{"formula": "La2Y5Hf6N15(0 0 1)", "sg": "Cm", "xc": "r2SCAN meta-GGA", "surface energy [J/m²]": 1.46}
{"formula": "Y2ScAl3", "sg": "P4/mmm", "xc": "r2SCAN meta-GGA", "remark": "metallic, and in good metals electrons carry most of the heat", "bulk over shear modulus": 1.67, "longitudinal sound speed [km/s]": 5.72, "transverse sound speed [km/s]": 3.30, "mean sound speed [km/s]": 3.67, "Debye temperature [K]": 390, "minimum lattice thermal conductivity [W/(m K)]": 0.87}
{"formula": "Na2CdNiF6", "sg": "P2_1/c", "xc": "HSE06 hybrid DFT", "calculated band gap [eV]": 5.29}
{"formula": "In2PAs", "sg": "Cm", "case": "(010) surface, 10.6 Å film", "xc": "r2SCAN meta-GGA", "calculated smallest direct gap [eV]": 1.201}
{"formula": "Hg3P2I2", "sg": "R-3m", "xc": "r²SCAN+rVV10", "net moment [μB per atom]": 0.00}
{"formula": "Ti4OS8Cl6", "sg": "C2/c", "xc": "r2SCAN meta-GGA", "r2SCAN gap without the coupling [eV]": 1.78}
{"formula": "NaCrSi2O6", "sg": "C2/c", "xc": "vdW-DF2", "energy of formation [eV per atom]": -2.69}
{"formula": "cubic LaRu2(110) grown on rhombohedral Ga2O3(01-12)", "xc": "r²SCAN+rVV10", "shortest distance across [Å]": 2.03, "interface dipole [eV]": -0.51}
{"formula": "CsAlThTe4", "sg": "P2_1/m", "xc": "r²SCAN+rVV10", "electrons per atom (filled shells, Te 5s)": 1.7, "band centre from the valence band top (filled shells, Te 5s) [eV]": -10.67, "electrons per atom (filled shells, Te 5p)": 4.5, "band centre from the valence band top (filled shells, Te 5p) [eV]": -2.06}
{"formula": "RbBrCl", "sg": "I4/mmm", "xc": "r²SCAN+rVV10", "electron density of states mass [m_e]": 2.3, "effective density of conduction states at 300 K [per cm³]": 8.7e+19, "distance to the next conduction band [eV]": 2.35, "hole mass [m_e]": 2.4, "hole density of states mass [m_e]": 11, "effective density of valence states at 300 K [per cm³]": 9e+20}
{"formula": "Sn2PbSi", "sg": "I-42d", "case": "+2% axial strain in the [110] direction", "xc": "HSE06 hybrid DFT", "volume [Å³ per atom]": 32.4}
{"formula": "ZrI4", "sg": "C2/c", "xc": "r²SCAN+rVV10 and r²SCAN", "strongest infrared line [cm-1]": 170, "strongest infrared line's intensity [km/mol]": 254, "total infrared intensity [km/mol]": 754, "highest polar longitudinal frequency [cm-1]": 243}
{"formula": "SrCaZnAs2", "sg": "Cmc21", "xc": "r²SCAN with spin–orbit coupling", "remark": "The undoped crystal's own electrons and holes change the coefficient by 10 μV/K or more up to 10¹⁸ per cm³ at 900 K, and the second set's often at heavier doping and lower temperature too. Those values hang on the gap, and on giving electrons and holes the same relaxation time. r2SCAN usually makes a gap too narrow. HSE06 gives these bands a gap of 1.24 eV", "undoped carriers of each sign (600 K) [per cm³]": 2.2e+15, "undoped carriers of each sign (900 K) [per cm³]": 1.1e+17}
{"formula": "Sc3In3UTe8", "sg": "R-3m", "xc": "r²SCAN+rVV10", "plasma frequency [eV]": 1.51, "rms Fermi velocity [×10⁵ m/s]": 3.19, "resistivity times mean free path [×10⁻¹⁶ Ω m²]": 91.1, "lowest plasma frequency [eV]": 1.46, "highest plasma frequency [eV]": 1.61, "resistivity times mean free path along best axis [×10⁻¹⁶ Ω m²]": 80.4}
{"formula": "CuPAsN", "sg": "I2_12_12_1", "xc": "HSE06 hybrid DFT", "remark": "doubtful: it includes the strain energy of another functional's geometry", "energy of formation [eV per atom]": 0.04}
{"formula": "BaLa2Te3", "sg": "P-3m1", "xc": "r²SCAN+rVV10", "unscreened plasma energy of free electrons [eV]": 2.81, "least unscreened plasma energy over polarisations [eV]": 2.03, "lowest plasmon [eV]": 1.49, "width of clear window above plasmon [eV]": 0.00, "sunlight absorbed by an opaque piece [%]": 63, "daylight through a 10 nm film [%]": 77}